First-principles data

Calculations on the (001) facet of BaMg₂B₂O₆ in P-1, no. 2 (terminated by a half layer of Ba over O, from the bulk band edges) with HSE06 yield a surface EA of -0.54 eV. Calculations on CrRu2 in C2/m with HSEsol yield a density of states within about 0.2 eV of the Fermi energy of 0.655 states/eV per atom. With r²SCAN, we obtain for BiAg₂Na₄P in Amm2, no. 38 an electron effective mass for density of states calculations of 0.57 m_e, an effective density of states for electrons at T = 300 K of 1.1e+19 cm^-3, an energy distance from the lowest conduction band to the next of 0.09 eV, an effective hole mass of 0.63 m_e, a density-of-states mass m_d* for holes of 0.78 m_e and a 300 K effective density of valence-band states N_V of 1.7e+19 cm^-3. With r2SCAN with HSE06 band edges, we obtain for CoAl on a GaN (10-10) substrate (remark: this method failed its lab check) an n-type Schottky barrier height of 1.06 eV and a p-type Schottky barrier height of 2.09 eV. With r2SCAN shifted to the HSE06 gap, we obtain for double perovskite OsCa₃O₆ a refractive index in the long-wavelength limit of 2.82, an optical dielectric constant of 7.96, an optical birefringence (λ → ∞) of 0.885, an optical birefringence at 589 nm of 2.633 and a photon energy hν at the 1 per micron onset of direct absorption of 1.45 eV. Calculations on Bi₃Ag₁₆Ca₄Sb in P-43m, no. 215 with r²SCAN yield a volume of 21.3 Å³/atom. Calculations on Rb3Lu(AsO4)2 in P-3m1 with HSE06 yield a calculated VBM–CBM gap of 5.64 eV. Calculations on AmSc₂Ba₃O₉ in P-3m1, no. 164 with r2SCAN shifted to the HSE06 gap yield a refractive index in the long-wavelength limit of 2.19, an optical dielectric constant of 4.80, an index of refraction n for 589 nm light of 2.34, an optical birefringence (λ → ∞) of 0.053, an optical birefringence at 589 nm of 0.203 and a photon energy hν at the 1 per micron onset of direct absorption of 1.97 eV. Calculations on the (110) facet of Rh₂NiMg₃ in Cmmm, no. 65 (no spin) with r²SCAN yield a vacuum work function of 3.93 eV. Calculations on CdMgTe₂ in Pmn2₁, no. 31 with r²SCAN yield a Fröhlich binding energy for holes of 25 meV and an electron Fröhlich polaron binding energy of 12 meV. With r2SCAN + SOC, we obtain for AgK₅O₂Cl₂ in Cmmm, no. 65 a spin-splitting energy ΔE (VB) of 0.00 meV, a VB spin-splitting coefficient α of 0.00 eV Å, a magnitude of the conduction-band spin splitting of 0.00 meV and a conduction-band spin-splitting constant α of 0.00 eV Å. Calculations on p-type conduction in chalcopyrite CdSiSb₂ with HSE06 + SOC yield a peak thermoelectric power factor per relaxation time at 300 K of 4.8 ×10¹⁰ W/(m K² s), a peak thermoelectric power factor per relaxation time at 600 K of 16 ×10¹⁰ W/(m K² s) and a peak thermoelectric power factor per relaxation time at 900 K of 32 ×10¹⁰ W/(m K² s). With r2SCAN+rVV10, we obtain for C₁₂H₁₆N₄O₆S in P2₁, no. 4 an E_hull of 217 meV per atom, an E_coh per atom of 4.70 eV per atom and a theoretical density of 1.69 g/cm3. Calculations on Sn₂Zn₂SrBa in P-3m1, no. 164 (-2.4% biaxial strain in the (0001) plane) with LDA yield a density of states within about 0.2 eV of the Fermi energy of 0.316 states/eV per atom. With r2SCAN + SOC, we obtain for GaIn₂TlCl₄ in P2/m, no. 10 a spin-splitting energy ΔE (VB) of 0.00 meV, a VB spin-splitting coefficient α of 0.00 eV Å, a magnitude of the conduction-band spin splitting of 0.00 meV and a conduction-band spin-splitting constant α of 0.00 eV Å. Calculations on Mg3Rh2Zn in Cmmm with r²SCAN yield a calculated VBM–CBM gap of 0.00 eV. Calculations on TiP₃O₉ in Cc, no. 9 with r2SCAN+U yield an E_hull of 0.0 meV per atom and a theoretical density of 2.86 g/cm3. With r²SCAN, we obtain for TaHfGe in Pnma, no. 62 a magnitude of C_Q(Ta) of 834 MHz, a highest pure quadrupole resonance frequency of tantalum of 178 MHz, a principal EFG component V_zz at the Ge site of 4.13 ×10²¹ V/m², an asymmetry parameter η of the Ge EFG tensor of 0.89, a magnitude of C_Q(Ge) of 19.6 MHz and a highest pure quadrupole resonance frequency of germanium of 3.05 MHz. With r²SCAN, we obtain for LaAs₂P₃ in P2₁/m, no. 11 an imaginary part of the interband dielectric function at 3 eV of 14 and an imaginary part of the interband dielectric function at 5 eV of 14. With r2SCAN with HSE06 band edges, we obtain for the V_{Mg} defect in MgSiO₃ ilmenite (in the growth that favours it most) a formation energy ΔE_f with the Fermi level at the center of the bandgap of -0.65 eV. With r2SCAN+rVV10, we obtain for La₅SbTe₃I in I4mm, no. 107 a total magnetic moment per atom of 0.00 Bohr magnetons per atom. With r2SCAN + SOC, we obtain for mobile electrons in WYN₃ in R3c, no. 161 an absolute Seebeck coefficient S(T = 300 K) at doping level N = 1e+18 cm⁻³ of -606 μV/K, an absolute Seebeck coefficient S(T = 300 K) at doping level N = 1e+19 cm⁻³ of -408 μV/K, an absolute Seebeck coefficient S(T = 300 K) at doping level N = 1e+20 cm⁻³ of -217 μV/K and an absolute Seebeck coefficient S(T = 300 K) at doping level N = 1e+21 cm⁻³ of -54 μV/K. Calculations on Au₅Pd₆La in Immm, no. 71 with r²SCAN yield a DOS(E_F) (with SOC) of 0.25 per eV per atom. Calculations on Nb on Hf's site next to Zr on Hf's site in monoclinic HfO2 in P21/c with r²SCAN yield an E_b (Nb_{Hf}• + Zr_{Hf}× ⇌ (Nb_{Hf}-Zr_{Hf})•, positive = bound) of 0.01 eV, an E_b (Nb_{Hf}× + Zr_{Hf}× ⇌ (Nb_{Hf}-Zr_{Hf})×, positive = bound) of 0.01 eV and an E_b (Nb_{Hf}′ + Zr_{Hf}× ⇌ (Nb_{Hf}-Zr_{Hf})′, positive = bound) of 0.03 eV. Calculations on Hf₄AlN₃ in P6₃/mmc, no. 194 with r²SCAN yield an E_form of -1.54 eV per atom. With r2SCAN+rVV10, we obtain for SnAu₄BaSb₂ in P4/mmm, no. 123 an avg. Bader vol. (Ba) of 27.1 Å^3, an avg. Bader vol. (Au) of 25.3 Å^3, an avg. Bader vol. (Sn) of 18.8 Å^3 and an avg. Bader vol. (Sb) of 26.4 Å^3. Calculations on CuIr₂Nb in I4/mmm, no. 139 with r²SCAN yield a ⟨q_Bader⟩(Nb) of 1.59 e, a ⟨q_Bader⟩(Ir) of -0.86 e and a ⟨q_Bader⟩(Cu) of 0.13 e. With PBEsol, we obtain for Al₆NbTi in Cmme, no. 67 a calculated VBM–CBM gap of 0.00 eV. With r²SCAN, we obtain for ZnAu₂Y₄ in R-3m, no. 166 a ⟨q_Bader⟩(Y) of 1.58 e, a ⟨q_Bader⟩(Au) of -2.59 e and a ⟨q_Bader⟩(Zn) of -1.12 e. Calculations on Mo₂W in P-3m1, no. 164 with r²SCAN yield a mean imaginary dielectric constant ε₂ due to interband transitions at wavelengths of 800 to 2500 nm of 20. With r²SCAN, we obtain for Ca4AuGa in C2/c a calculated VBM–CBM gap of 0.00 eV. Calculations on Sc₄CO₂N in I4/mmm, no. 139 with r²SCAN yield a shear elastic modulus of 152 GPa, a Young's modulus (Y) of 361 GPa, a Poisson's ratio of 0.19, a theoretical density of 4.31 g/cm3, an inverse volume compressibility of 194 GPa and a universal anisotropy factor A_U of 0.01.